Calculated properties

Crystal, Space group, Method, "E_inv (G0W0, negative for inverted bands) [eV]", G₀W₀ margin of the topological class [eV], Lasting inversion energy from one-shot GW [eV]
hafnium dodecaboride (HfB12), No. 225, G₀W₀@HSE06 with spin-orbit coupling, -0.53, 0.53, -0.53